Computed values

compound  space group  method  wire grid polarizer contrast ratio at 248 nm [dB]  248 nm transmittance as a wire-grid polarizer [%]
MoO3  P63cm  Meep, on r2SCAN+U with the gap of HSE06  44.3  32
BiCu3O6  Cmmm  Meep, on r2SCAN  12.9  47
Zr2TaC2  C2/c  Meep, on r2SCAN  34.7  44